Crystal, Space group, Functional, Result
ZnSc2O4, Fd-3m, DFT (PBEsol), unit cell volume 661.0 Å³; number of atoms in the cell 56
Ca2Mn2O2SeS, Cm, r2SCAN meta-GGA, unit cell volume 301.0 Å³; number of formula units Z 2